Computed values

r2SCAN meta-GGA gives Pd7SbTe2 [I4/mmm] an Im ε_inter at ħω = 3 eV of 8.4 and an Im ε_inter at ħω = 5 eV of 5.0.
r2SCAN+U predicts that NiPtHfO6 [P4_2nm] has a mean vibrational frequency of 359 cm-1, a Debye temperature ΘD based on the mean phonon frequency ⟨ω⟩ of 690 K, a largest frequency gap in the phonon band structure of 69 cm-1, an E_ZPE of 66.9 meV per atom and a mass-specific isochoric heat capacity at 298 K of 0.323 J/g·K.
r2SCAN+rVV10 with HSE06 band edges predicts that Se vacancy in WMoSeS3 [P3m1] (site 1a at 0 0 0.81, in the growth that favours it most) has an E_form (EF at midgap) of 1.48 eV.
r2SCAN meta-GGA gives HfPt3 on Ge(110) a specific interfacial energy of 0.97 J/m^2.
r2SCAN meta-GGA gives NaHg6Tl [P4/mmm] an Im ε_inter at ħω = 3 eV of 11 and an Im ε_inter at ħω = 5 eV of 2.8.
r2SCAN+rVV10 shifted to the HSE06 gap predicts that RbTeS3 [P-1] has a computed absorption onset relative to the band gap of 0.29 eV, a direct optical absorption onset E_onset at 10 μm⁻¹ of 2.88 eV, a direct absorption coefficient at 589 nm of 0.00 per μm and an ideal solar cell efficiency for a 0.5 μm thick absorber with direct absorption only of 14.0 %.
r2SCAN meta-GGA predicts that MgIrAgIn [F-43m] has a shear elastic modulus of 33.8 GPa, a Young's modulus of elasticity of 93.2 GPa, a Poisson's ratio of 0.38, a volumetric mass density of 10.7 g/cm³, a bulk modulus of 128 GPa and a Ranganathan–Ostoja-Starzewski anisotropy index of 7.9.
r2SCAN meta-GGA predicts that Au4InSnBi2 [Imma] has a g(EF) of 0.42 per eV per atom.
r2SCAN+rVV10 predicts that In2CrZr2Se6 [C2/m] has a shear elastic modulus of 17.6 GPa, a Young's modulus of elasticity of 45.4 GPa, a Poisson's ratio of 0.29, a volumetric mass density of 5.47 g/cm³, a bulk modulus of 35.2 GPa and a Ranganathan–Ostoja-Starzewski anisotropy index of 2.1.
DFT (PBEsol) predicts that ScLiZnAl [F-43m] has a lowest optical-branch frequency at the BZ center (negative for an imaginary mode) of 198.0 cm-1, an electron-phonon mass enhancement parameter λ of 0.312 and an electron MFP at 300 K of 7.128 nm.
r2SCAN+rVV10 gives C2H5BrN6PbS [P21/c] an effective electron mass at 19° to the ab-plane normal of 2.1 mₑ, an electron mass parallel to the b-axis of 2.4 mₑ and a conduction-band effective mass at 19° from the a axis of 5.0 mₑ.
r2SCAN meta-GGA predicts that BeGa2S4 [I-42m] has an average net Bader charge per Be atom of 1.67 e, an average net Bader charge per Ga atom of 1.33 e and an average net Bader charge per S atom of -1.08 e.